Computed values

With r2SCAN+SOC, we obtain for LaMnPtGe2 [I-4m2, No. 119] (biaxial ε_∥ = -2%, (001) plane) a density of states within about 0.4 eV of the Fermi energy of 0.409 states/eV per atom, a largest local magnetic moment (spin contribution) of 3.813 μ_B and a maximum magnitude of the site-projected orbital moment of 0.024 μ_B.